Calculated properties

| Crystal | Symmetry | Case | Method | Remark | Result |
|---|---|---|---|---|---|
| Ti6NbPt5 | P2/m | - | r2SCAN | - | average Bader volume per Ti atom 9.9 Å³; average Bader volume per Nb atom 17.9 Å³; average Bader volume per Pt atom 22.5 Å³ |
| amorphous Ge43Te30Si27 | - | - | r2SCAN with HSE06's shift | a learned potential made the glass | refractive index n at λ = 1550 nm 4.251 |
| amorphous ZnO-In2O3-SiO2-HfO2 (29.9 mol% SiO2, 14.9 mol% In2O3 and 14.9 mol% HfO2, balance ZnO) | - | - | r2SCAN+rVV10 | a learned potential made the glass | mass density ρ_m 5.71 g/cm^3 |
| CaIrSiO6 | P-31c | - | r2SCAN | - | ab-plane effective electron mass 2.1 m_0; effective electron mass in the c direction 9.2 m_0 |
| Nb6VRu5 | Cmmm | - | r2SCAN | - | product of resistivity and electron mean free path along the least favourable axis 20.3 ×10⁻¹⁶ Ω m² |
| Sc5TiIn2N2 | I4/mmm | - | PET-OMat-S (machine-learned potential) | - | heat of formation -1.09 eV/atom |
| Y2TaNbO8 | I-4 | 1 + 1 superlattice | PBEsol | - | median optical excitation energy 8.162 eV |
| HfC on top of AlGaSb2 (001) | - | - | r2SCAN | - | areal energy density of the interface 1.27 J m-2 |